{"formula": "CaY3Co4C4", "sg": "P-42m", "xc": "r2SCAN", "unit cell volume [Å³]": 185.0, "number of atoms in the cell": 12}
{"formula": "Ga2CoZr", "sg": "I4mm, tetragonal", "xc": "r2SCAN", "unit cell volume [Å³]": 1211, "number of atoms in the cell": 80}
{"formula": "MnCaF6", "sg": "P312, trigonal", "xc": "revPBE0", "unit cell volume [Å³]": 115.1, "number of atoms in the cell": 8}
{"formula": "Zn5GaAg", "sg": "P4/mmm, tetragonal", "xc": "MACE-MPA-0 (machine-learned potential)", "unit cell volume [Å³]": 118.7, "number of formula units Z": 1}
{"formula": "YNi2Rh3", "sg": "P6/mmm", "xc": "r2SCAN", "unit cell volume [Å³]": 91.92, "number of formula units Z": 1}
{"formula": "GaCuSeTe", "sg": "Cc, monoclinic", "xc": "PBEsol", "unit cell volume [Å³]": 384.0, "number of formula units Z": 4, "volume per atom [Å³]": 24.00}
{"formula": "V2Mn5Co2Al3", "sg": "I-4m2", "xc": "r2SCAN", "unit cell volume [Å³]": 304.6, "number of formula units Z": 2}
{"formula": "Ag3AuSc4", "sg": "P4/mmm, tetragonal", "xc": "PET-OMat-S (machine-learned potential)", "unit cell volume (Z = 1) [Å³]": 161.2}
{"formula": "AlRhFeHf", "sg": "F-43m, cubic", "xc": "r2SCAN-L", "unit cell volume (Z = 4) [Å³]": 230.4}
{"formula": "Si2P2O", "sg": "I4/mmm", "xc": "PBE", "unit cell volume (10 atoms) [Å³]": 193.8}
{"formula": "S", "sg": "I4mm, tetragonal", "xc": "rev-vdW-DF2", "unit cell volume (16 atoms) [Å³]": 504.8, "volume per atom [Å³]": 31.55}
{"formula": "AuAg2InSn4", "sg": "P-3m1", "xc": "HSE06", "unit cell volume [Å³]": 197.3, "number of atoms in the cell": 8, "volume per atom [Å³]": 24.66}
{"formula": "α-cristobalite SiO2", "sg": "P41212", "xc": "r2SCAN", "unit cell volume (Z = 4) [Å³]": 172.7}
{"formula": "ZrTi2TaGe2", "sg": "P4mm", "xc": "AM05", "unit cell volume (6 atoms) [Å³]": 99.66}
{"formula": "Fe2MgCa3O9", "sg": "P-3m1, trigonal", "xc": "r2SCAN", "unit cell volume (15 atoms) [Å³]": 159.5}
{"formula": "LaCuOSe", "sg": "P4/nmm", "xc": "PET-MAD-S 1.6 (machine-learned potential)", "unit cell volume [Å³]": 144.9, "number of atoms in the cell": 8, "volume per atom [Å³]": 18.12}
{"formula": "SnRb2Br6", "sg": "C2/m, monoclinic", "xc": "vdW-DF3-opt2", "unit cell volume (18 atoms) [Å³]": 595.1}
{"formula": "Sc5SbTe5", "sg": "C2/m, monoclinic", "xc": "r2SCAN+rVV10", "unit cell volume (22 atoms) [Å³]": 594.4}
{"formula": "Ti2NbHfO8", "sg": "Pmmm, orthorhombic", "xc": "rev-vdW-DF2", "unit cell volume (12 atoms) [Å³]": 136.7}
{"formula": "MoNi6La5N18", "sg": "Cm, monoclinic", "xc": "r2SCAN", "unit cell volume (60 atoms) [Å³]": 948.6}
{"formula": "PdCaTeO6", "sg": "P-31c, trigonal", "xc": "r2SCANh", "unit cell volume (18 atoms) [Å³]": 230.6}
{"formula": "CdS2O4As2F12", "sg": "Fdd2, orthorhombic", "xc": "r2SCAN", "unit cell volume [Å³]": 2293, "number of formula units Z": 8}
{"formula": "PtSnSSe3", "sg": "Pm, monoclinic", "xc": "PBE+D3(BJ)", "unit cell volume [Å³]": 130.6, "number of formula units Z": 1}
{"formula": "Ag4PdSr", "sg": "P-6m2, hexagonal", "xc": "r2SCAN+SOC", "unit cell volume (6 atoms) [Å³]": 124.8, "volume per atom [Å³]": 20.80}